With r2SCAN with HSE06 band edges, we obtain for a nitrogen vacancy (VN) in calcium nitride (Ca3N2) [R-3c] (remark: further charges may be stable) a unpaired electrons (charge +2) of 1 and a unpaired electrons (charge +1) of 0.00. With r2SCAN with HSE06 band edges, we obtain for a tellurium substitutional on arsenic (TeAs) in monoclinic zinc diarsenide (Wyckoff 4e, x = 0.39, y = 0.58, z = 0.72) a unpaired electrons (charge +1) of 0.00, a unpaired electrons (charge 0) of 1 and a unpaired electrons (charge -1) of 0.00. Calculations on O vacancy in Ca4Al2Si2O11 [C2] (site 4c at 0.22 0.23 0.99) with r2SCAN with HSE06 band edges (remark: further charges may be stable) yield a unpaired electrons (charge +2) of 0.00, a unpaired electrons (charge +1) of 1 and a unpaired electrons (charge 0) of 0.00. With r2SCAN with HSE06 band edges, we obtain for a sulfur-on-zinc antisite defect (SZn) in ordered ZnSe0.5S0.5 [R3m] (3a (0, 0, 0)) (remark: further charges may be stable) a unpaired electrons (charge +2) of 0.00, a unpaired electrons (charge +1) of 1, a unpaired electrons (charge 0) of 0.00 and a unpaired electrons (charge -2) of 0.00. Calculations on P vacancy in RuPSe [P21/c] with r2SCAN with HSE06 band edges (remark: further charges may be stable) yield a unpaired electrons (charge 0) of 1 and a unpaired electrons (charge -1) of 0.00. Calculations on an oxygen vacancy (VO) in cesium scandium molybdate (CsScMo2O8) [P-3m1] (on the 6i (0.17, 0.83, 0.35) site) with r2SCAN with HSE06 band edges (remark: further charges may be stable) yield a unpaired electrons (charge +2) of 0.00, a unpaired electrons (charge +1) of 1 and a unpaired electrons (charge 0) of 0.00. With r2SCAN with HSE06 band edges, we obtain for Li on Mg's site in Mg3Nb2O8 [Cmce] (site 8e at 0.25 0.13 0.25) (remark: further charges may be stable) a unpaired electrons (charge 0) of 1 and a unpaired electrons (charge -1) of 0.00. Calculations on an aluminum substitutional on germanium (AlGe) in strontium orthogermanate (Sr2GeO4) [Fddd] with r2SCAN with HSE06 band edges yield a unpaired electrons (charge +1) of 0.00, a unpaired electrons (charge 0) of 1 and a unpaired electrons (charge -1) of 0.00.